First-principles data

According to r2SCAN meta-GGA, Ag₄Sc₅Si₆ (Immm) has a magnetic moment of 0.01 μB per atom.